Calculated properties

HSE06 gives a tantalum atom occupying a niobium site in amorphous Nb28.57O71.43 (remark: this method missed its lab check; a learned potential made the glass) a standard deviation over sites of the vertical charge transition level above the VBM, charge +1 to 0 of 0.32 eV.
r2SCAN predicts that Co2MnSi in Imm2 has a magnetic moment of 1.51 μ_B/atom. As measured, Co2MnSi (Fm-3m) has a saturation moment per atom of 1.27 μB (ground state).
r2SCAN gives CsLiSO3·2H2O in Cm an elastic modulus c11 of 43.6 GPa, an elastic modulus c12 of 11.6 GPa, an elastic modulus c13 of 16.5 GPa, an elastic modulus c22 of 70.8 GPa, an elastic modulus c23 of 17.7 GPa and an elastic modulus c33 of 39.0 GPa.
PET-OMat-S (machine-learned potential) predicts that Ag5Si in P-62m has a ΔE_f of 0.11 eV atom⁻¹.
r2SCAN+rVV10 gives the (001) surface plane of Bi2Se3 (bismuth(III) selenide) in C2/m (terminated by 2 Se, with Bi beneath) a scalar surface stress ½ Tr f (positive if tensile) of 0.1 N/m.
HSEsol gives a molybdenum atom occupying a vanadium lattice site (8-fold site) in V5W4 in I4/mmm (substituted fraction x = 1/15) a density of electronic states g(E) within roughly 0.4 eV on either side of the Fermi level of 0.770 states/eV per atom.
LAK predicts that RhIr4Al5 in P4/mmm has a density of electronic states g(E) within roughly 0.2 eV on either side of the Fermi level of 0.203 states/eV per atom.
r2SCAN gives CaAu4In in Cmcm a L* of 88, an a* coordinate in CIELAB color space of -1, a b* of 8 and a C* value in CIELAB color space of 8.
r2SCAN+rVV10 predicts that amorphous Ti79Ta21 oxide (remark: a learned potential made the glass) has an average Born effective charge of O of -2.68 e, an average Born effective charge of Ta of 6.54 e and an average Born effective charge of Ti of 5.37 e.
r2SCAN predicts that NbNiAuZn in P4mm has an imaginary part of the dielectric constant due to interband transitions at 0.5 eV of 68, an imaginary part of the dielectric constant due to interband transitions at 0.75 eV of 42, an imaginary part of the dielectric constant due to interband transitions at 1 eV of 35, an imaginary part of the dielectric constant due to interband transitions at 1.25 eV of 24, an imaginary part of the dielectric constant due to interband transitions at 1.5 eV of 20 and an imaginary part of the dielectric constant due to interband transitions at 2 eV of 16.
r2SCAN predicts that Rh8Ir in I4/mmm has a K_0 of 294 GPa.
HSE06 gives Li2GeTe3 in Imm2 a unit cell dimension a of 4.272 Å, a b of 13.16 Å, a lattice parameter c of 6.441 Å, a density of 4.304 g cm⁻³ and an avg. NN distance r_NN of 2.617 Å.
PET-MAD-S 1.6+D3(BJ) (machine-learned potential) gives cinnabar-type CdTe in P3121 (+0.5% uniaxial strain along [1-100]) a lowest zone-center optical phonon frequency (negative if imaginary) of 23.63 cm⁻¹.
r2SCAN predicts that Co3B (tricobalt boride) in Pnma has a L* of 82, an a* coordinate in CIELAB color space of 2, a b* of 2 and a C* value in CIELAB color space of 3.
r2SCAN+rVV10 gives TlPdPS4 in I4/mcm a distance between the nearest phosphorus and sulfur atoms of 2.05 Å, a distance between the nearest palladium and sulfur atoms of 2.33 Å and a distance between the nearest thallium and sulfur atoms of 3.29 Å.
HSE06 gives C11H10O4 in P-1 a theoretical band-gap energy of 3.58 eV.
LDA+U+SOC gives SrScZn2Ga2 in P-3m1 (in the SrYZn2Ga2 lattice) a theoretical band-gap energy of 0.00 eV.
spin-polarised G0W0 from HSE06 (with r2SCAN+U's spin-orbit coupling added) gives ZnFeO2 in Pmc21 a splitting between majority- and minority-spin CBMs (HSE06-based G0W0, SOC included) of 0.00 eV, a QP band gap E_g (G0W0/HSE06, with SOC) of 1.37 eV and an E(lowest empty d) − E_CBM (G₀W₀/HSE06 + SOC) of 2.99 eV.
r2SCAN+rVV10 gives cubic TiN(100)/δ-NbN(100) an ideal work of separation of 3.48 J m-2, a shortest film–substrate distance of 2.12 Å and a ΔΦ (TiN relative to NbN) of -0.28 eV.
PBEsol predicts that ZnAlBiS in R3m has a lowest zone-center optical phonon frequency (negative if imaginary) of 42.95 cm⁻¹.
r2SCAN with HSE06 band edges predicts that C vacancy in 8H-SiC in P63mc (site 2b at 1/3 2/3 0.22, in the growth that favours it most) has a formation energy for E_F in the middle of the band gap of 3.40 eV.
r2SCAN predicts that BiRhS in P213 has a ratio of bulk to shear moduli (K/G) of 1.77, a speed of sound (longitudinal) of 4.65 km s⁻¹, a v_t of 2.64 km s⁻¹, a v_m of 2.94 km s⁻¹, a Debye temperature θ_D of 324 K and a κ_min of 0.76 W/(m·K).
HSE06 predicts that LiLaSe2 in R-3m has an electronic part of the relative permittivity (ε_el) of 5.85, a frequency of the lowest-lying optic mode at the zone centre of 103 cm⁻¹ and a max. Gamma-point phonon frequency (incl. LO/TO splitting) of 290 cm⁻¹.
SevenNet-0 (machine-learned potential) predicts that the neutral gold vacancy in CrAuSe4 in P2/m (24-atom supercell, referenced to the pure elements) has a defect formation enthalpy ΔH_f of 0.84 eV.
r2SCAN with HSE06 band edges predicts that a nitrogen atom occupying a sulfur lattice site in MgBeS2 in I-42d (at the allowed chemical potentials that minimize its formation energy) has a formation energy for E_F in the middle of the band gap of 1.87 eV.
r2SCAN+rVV10 predicts that amorphous ZrO2-doped Al2O3 (9.5 mol% ZrO2) (remark: a learned potential made the glass) has an average Born effective charge of Al of 2.79 e, an average Born effective charge of O of -1.89 e and an average Born effective charge of Zr of 4.55 e.
r2SCAN gives ScCo4Cu in F-43m a volume magnetization μ_0M of 0.91 T and a spin polarisation P(E_F) of -68 %.
r2SCAN gives the 189Os Mössbauer spectrum of Sr2BiOsO6 in C2/m a δ(Os) relative to the ¹⁸⁹Ir source of -0.01 mm/s.
HSE06 gives LaAu2GeSi in I4mm a lowest zone-center optical phonon frequency (negative if imaginary) of 49.85 cm⁻¹.
r2SCAN shifted to the HSE06 gap gives elpasolite Cs2NaLuF6 a long-wavelength refractive index of 1.49, an electronic part of the relative permittivity (ε_el) of 2.23, a refractive index at 589 nm of 1.50, an Abbe no. of 100, a direct absorption edge (α = 1 μm⁻¹) of 9.16 eV and a theoretical absorption onset relative to the band gap of 0.12 eV.
r2SCAN predicts that CaY2AlN in P4/mmm has an imaginary part of the dielectric constant due to interband transitions at 3 eV of 12 and an imaginary part of the dielectric constant due to interband transitions at 5 eV of 5.2.
HSE06+D3(BJ) gives a phosphorus atom occupying a sulfur lattice site in Ag2Bi2O2SSe in P4mm (substituted fraction x = 1/4) (remark: doubtful) a total spin moment per cell of 1 μ_B.